Simulation summary

La<sub>2</sub>Be<sub>2</sub>O<sub>5</sub> (C2/c) by r2SCAN -> magnetic moment 0.00 μB per formula unit
PbMgSiO<sub>4</sub> (P1) by PBE -> magnetic moment 0.00 μB per formula unit
Ca2Pd2Sn (C2/c) by r2SCAN -> magnetic moment 0.00 μB per formula unit
Na<sub>2</sub>Sn<sub>2</sub>S<sub>3</sub> (C2/c) by r2SCAN+rVV10 -> magnetic moment 0.00 μB per formula unit
Sn5TeS4 (Cmc21) by r2SCAN -> magnetic moment 0.00 μB per formula unit
NiZrS2 (P3m1) by r2SCAN -> magnetic moment 0.00 μB per formula unit
Sr2CrNbO6 (C2/m) by TASK (remark: not the ground state) -> magnetic moment 3.0 μB per formula unit
RuBi2FeO6 (C2/m) by PBEsol (remark: another spin order may be lower) -> magnetic moment 4.48 μB per formula unit